## C<sub>10</sub>H<sub>21</sub>Br<sub>2</sub>N<sub>3</sub> in P2<sub>1</sub>, No. 4
r2SCAN+rVV10 results
first-neighbor distance r(H–N): 1.05 Å
first-neighbor distance r(C–H): 1.08 Å
first-neighbor distance r(C–N): 1.33 Å
shortest C–C distance: 1.36 Å
first-neighbor distance r(H–Br): 2.20 Å

## NiMn<sub>2</sub>Cr in Fm-3m, No. 225
r2SCAN results
remark: doubtful
lowest ω<sub>opt</sub>(Γ) (< 0 if imaginary): 148.9 cm^-1

## (311)-oriented alpha-CaF<sub>2</sub> surface, 11.5 Å slab
HSE06 results
γ<sub>surf</sub>: 0.99 J/m²
expt.: CaF2 (Fm-3m): surface energy = 0.45 J/m² (298 K)

## IrNaH<sub>2</sub>Cl<sub>8</sub> in C2/m, No. 12
r2SCAN+rVV10 results
density of states effective mass for electrons: 16 m_0
conduction band effective density of states N<sub>c</sub> at 300 K: 1.5e+21 cm⁻³
energy separation to the next conduction band of the same spin: 0.00 eV
hole effective mass m<sub>h</sub>*: 4.6 m_0
density of states effective mass of holes: 4.6 m_0
hole effective density of states (Nv) at 300 K: 2.5e+20 cm⁻³